LuZrF$_7$ (P2$_1$, no. 4) / r2SCAN meta-GGA / unit cell volume (Z = 2): 269.6 Å³
ScCo2Sn (Pm-3m) / DFT (PBEsol) / unit cell volume (Z = 4): 233.9 Å³
Ge$_3$Si$_5$C$_4$ (P3m1, no. 156) / PET-OMat-S (machine-learned potential) / unit cell volume (12 atoms): 171.6 Å³ / volume per atom: 14.30 Å³
Ir$_3$NiSi$_2$ (Ibam, no. 72) / DFT (PBEsol) / unit cell volume: 339.5 Å³ / number of formula units Z: 4
InAlTe$_2$ (C2/m, no. 12) / HSE06 hybrid DFT / unit cell volume: 229.7 Å³ / number of atoms in the cell: 8
W$_2$N (I4$_1$/amd, no. 141) / PET-OMAD-S (machine-learned potential) / unit cell volume: 143.4 Å³ / number of atoms in the cell: 12 / volume per atom: 11.95 Å³
Zn$_2$SeS (Pmn2$_1$, no. 31) / Stillinger-Weber (force field) / unit cell volume: 171.3 Å³ / number of formula units Z: 2
WRh$_3$ (P6$_3$/mmc, no. 194) / TM / unit cell volume (Z = 2): 112.5 Å³
RbPCl₃F (P1, no. 1) / AM05 / unit cell volume: 186.5 Å³ / number of atoms in the cell: 6
LiVO$_2$(OH)$_2$ (Fdd2, no. 43) / r2SCAN meta-GGA / unit cell volume: 595.8 Å³ / number of atoms in the cell: 64
CoPtAl2 (P4/mmm) / DFT (PBEsol) / unit cell volume (4 atoms): 51.45 Å³ / volume per atom: 12.86 Å³
Ba$_2$SrWN$_4$ (Pmn2$_1$, no. 31) / r2SCAN meta-GGA / unit cell volume: 342.7 Å³ / number of atoms in the cell: 16 / volume per atom: 21.42 Å³
In$_2$SbP (P$\bar{4}$m2, no. 115) / PET-OMAD-S (machine-learned potential) / unit cell volume: 118.8 Å³ / number of formula units Z: 1 / volume per atom: 29.71 Å³
La$_2$Pt$_6$Ga (C2/m, no. 12) / r2SCAN meta-GGA / unit cell volume: 344.7 Å³ / number of atoms in the cell: 18 / volume per atom: 19.15 Å³
GeV4O10 (P42/mnm) / r2SCAN meta-GGA / unit cell volume (30 atoms): 290.7 Å³
In$_3$PSb$_2$ (Imm2, no. 44) / DFT (PBEsol) / unit cell volume: 371.7 Å³ / number of formula units Z: 2 / volume per atom: 30.97 Å³
ZnAl$_2$SnP$_4$ (I$\bar{4}$2m, no. 121) / r2SCAN meta-GGA / unit cell volume: 344.3 Å³ / number of formula units Z: 2
Rb$_3$AuSn$_4$ (Pmmn, no. 59) / r2SCAN meta-GGA / unit cell volume (16 atoms): 636.2 Å³
huntite-type LaFe$_3$(BO$_3$)$_4$ / r2SCAN+U / unit cell volume (hexagonal axes, 60 atoms): 619.2 Å³
Lu$_3$CuO$_5$ (P31m, no. 157) / r2SCAN meta-GGA / unit cell volume (27 atoms): 388.0 Å³
K4BrCl3 (Im-3m) / DFT (PBE) / unit cell volume (16 atoms): 470.0 Å³ / volume per atom: 29.38 Å³
CoRuGeSi (P4mm, no. 99) / DFT (PBE) / unit cell volume (Z = 1): 52.50 Å³
Ba$_2$RhPd (R3m, no. 160) / r2SCAN meta-GGA / unit cell volume (hexagonal axes, Z = 3): 456.4 Å³
L21 Fe$_2$NbAl / r2SCAN meta-GGA / unit cell volume (16 atoms): 202.9 Å³ / volume per atom: 12.68 Å³
Zr6AuSn (Pm-3) / DFT (PBEsol) / unit cell volume (Z = 1): 166.3 Å³ / volume per atom: 20.78 Å³
Ga3AlSb4 (R3m) / DFT (PBEsol) / unit cell volume (hexagonal axes): 690.7 Å³ / number of formula units Z: 3 / volume per atom: 28.78 Å³
KNaAgSeCl (Cmc2$_1$, no. 36) / r2SCAN+rVV10 / unit cell volume (20 atoms): 514.2 Å³
Fe$_3$CoS$_6$ (R$\bar{3}$, no. 148) / PET-OMat-S (machine-learned potential) / unit cell volume (hexagonal axes): 436.2 Å³ / number of formula units Z: 3
ScRhCoSi$_2$ (I$\bar{4}$m2, no. 119) / SevenNet-0 (machine-learned potential) / unit cell volume (10 atoms): 147.5 Å³
InGaS$_3$ (R3c, no. 161) / DFT (PBE) / unit cell volume (hexagonal axes): 623.4 Å³ / number of atoms in the cell: 30
Au2In3Sb (R3m) / DFT (PBE) / unit cell volume (hexagonal axes): 459.6 Å³ / number of atoms in the cell: 18 / volume per atom: 25.53 Å³
Cr$_5$Te$_8$ (P$\bar{3}$m1, no. 164) / DFT (PBE) / unit cell volume (Z = 1): 333.0 Å³